First-principles data

When Cd2HgZnSe4 (Pm) is calculated with GGA-PBEsol, the cell volume V (8 atoms) is 214.9 Å³.

When tetragonal CsInCl₃ (I4/m) is calculated with SCAN, the unit cell volume (100 atoms) is 3203 Å³.

We ran r2SCAN+rVV10 on orthorhombic BaCeCuTeSe₂ (Cmcm) and found that its conventional cell volume (24 atoms) is 716.2 Å³.

We ran GGA-PBEsol on CaSrSi (F-43m) and found that its cell volume (Z = 4) is 393.7 Å³.

We ran r²SCAN on tetragonal MnAl (manganese aluminum) (I4₁/amd) and found that its volume of the unit cell is 111.4 Å³, its number of atoms in the cell is 8 and its volume per atom is 13.93 Å³.

When monoclinic CaMgH₄ (P2₁/m) is calculated with GGA-PBE, the cell volume V (Z = 2) is 128.6 Å³.

We ran r²SCAN on CuAu-type InGaAs₂ and found that its volume of the conventional unit cell is 102.1 Å³, its number of formula units Z is 1 and its volume per atom is 25.53 Å³.

We ran GGA-PBEsol on tetragonal Ag₅F₄I (I4/m) and found that its unit cell volume (Z = 2) is 334.2 Å³ and its volume per atom is 16.71 Å³.

When hexagonal SrTaTe₃ (P6₃/mmc) is calculated with PET-OMat-S (machine-learned potential), the unit cell volume is 320.2 Å³ and the number of formula units Z is 2.

We ran GGA-PBEsol on cubic NaVN₂ (Fd3̄m) and found that its cell volume V (Z = 8) is 545.3 Å³.

We ran HSE on tetragonal BaSr₃Pd (I4mm) and found that its conventional cell volume is 486.2 Å³ and its number of formula units Z is 2.

When cubic Th₂SnTe (Fm3̄m) is calculated with r²SCAN, the unit-cell volume is 469.0 Å³, the number of atoms in the cell is 16 and the volume per atom is 29.31 Å³.

We ran SevenNet-l3i5 (machine-learned potential) on SiGe3O8 (P3m1) and found that its unit cell volume is 242.0 Å³ and its number of formula units Z is 1.

We ran r²SCAN on tetragonal SrYS₂ (P4/mmm) and found that its unit cell volume is 95.16 Å³ and its number of atoms in the cell is 4.

When monoclinic Cu₂CdGeTeSSe₂ (Cm) is calculated with PET-MAD-S 1.6 (machine-learned potential), the volume of the unit cell (Z = 2) is 376.2 Å³ and the volume per atom is 23.51 Å³.

When La3Pt4 (I-43d) is calculated with GGA-PBE, the unit-cell volume is 690.2 Å³ and the number of atoms in the cell is 28.

We ran DFT-LDA on triclinic ordered In₀.₅Al₁.₅BN₃ (P1) and found that its cell volume V is 117.4 Å³ and its number of atoms in the cell is 12.

We ran r²SCAN on orthorhombic Mn₅FeCo₆ (Cmmm) and found that its unit-cell volume (24 atoms) is 275.3 Å³.

When Bi2Se3 (P-3m1) is calculated with r2SCAN+D3(BJ), the volume of the unit cell is 147.7 Å³, the number of atoms in the cell is 5 and the volume per atom is 29.54 Å³.

When In6PAs5 (C222) is calculated with GGA-PBEsol, the unit cell volume is 662.0 Å³ and the number of atoms in the cell is 24.

When anti-CdI2-type tantalum hemicarbide is calculated with DFT-LDA, the unit-cell volume is 39.97 Å³ and the number of atoms in the cell is 3.

When monoclinic BaCuNiF₆ (C2) is calculated with SevenNet-0 (machine-learned potential), the unit cell volume (Z = 2) is 284.7 Å³.

We ran CHGNet 0.3.0 (machine-learned potential) on orthorhombic Hf₃ZrTi₂Au₃Cu₃ (Cmm2) and found that its unit cell volume (Z = 2) is 426.3 Å³.

We ran r2SCAN+rVV10 on cubic Cs₂IrInH₆ (Fm3̄m) and found that its cell volume (40 atoms) is 645.6 Å³.

When orthorhombic V₅Ni₂Ru (Pmm2) is calculated with r²SCAN, the unit cell volume (8 atoms) is 100.6 Å³ and the volume per atom is 12.58 Å³.

When monoclinic Sb₂Te₃ (antimony telluride) (C2/m) is calculated with PBEsol+D3, the unit cell volume is 304.2 Å³ and the number of atoms in the cell is 10.

When orthorhombic SrBiCuS₃ (Pnma) is calculated with r²SCAN, the unit-cell volume is 546.7 Å³ and the number of atoms in the cell is 24.

We ran PET-OMat-S (machine-learned potential) on hexagonal Na₃As (sodium arsenide) (P6₃/mmc) and found that its conventional cell volume (8 atoms) is 204.0 Å³.

When tetragonal WMoN (P4/nmm) is calculated with SG4, the cell volume is 70.64 Å³ and the number of atoms in the cell is 6.

When orthorhombic PdGe₂ (Cmce) is calculated with MACE-MPA-0 (machine-learned potential), the cell volume (Z = 8) is 427.2 Å³.

When tetragonal LuNbO₄ (lutetium niobate) (P4̄m2) is calculated with GGA-PBE, the conventional cell volume (Z = 1) is 68.95 Å³ and the volume per atom is 11.49 Å³.

When cubic LiBa₂IO₆ (Fm3̄m) is calculated with r²SCAN, the volume of the conventional unit cell is 549.6 Å³ and the number of atoms in the cell is 40.